Calculated properties

| formula | symmetry | system | method | result |
|---|---|---|---|---|
| SrSnN2 | I-42d | - | DFT-HSE06 | computed Eg (direct) 2.18 eV; bandgap calculated with spin–orbit coupling (SOC) 2.18 eV; computed spin-orbit-corrected direct band-gap energy 2.18 eV |
| ScSbTe3 | Pnma, no. 62 | conduction electrons | HSE06+SOC | Seebeck coefficient α for a doping density of 1e+18/cm³ at 600 K -579 μV K⁻¹; Seebeck coefficient α for a doping density of 1e+19/cm³ at 600 K -381 μV K⁻¹; Seebeck coefficient α for a doping density of 1e+20/cm³ at 600 K -186 μV K⁻¹; Seebeck coefficient α for a doping density of 1e+21/cm³ at 600 K -27 μV K⁻¹ |
| Hf4CoNi3 | Pmm2, no. 25 | - | DFT-r2SCAN | occupation n_5d per Hf atom 3.1; normalized first moment of the occupied Hf 5d projected density of states about EF -2.42 eV; occupation n_3d per Co atom 7.9; normalized first moment of the occupied Co 3d projected density of states about EF -1.97 eV; occupation n_3d per Ni atom 8.8; normalized first moment of the occupied Ni 3d projected density of states about EF -2.43 eV |
| ThP (100) (Fm-3m) on HfPdSn (100) (F-43m) | - | - | r²SCAN+rVV10 | minimum interfacial distance 2.40 Å; interface dipole -1.18 eV |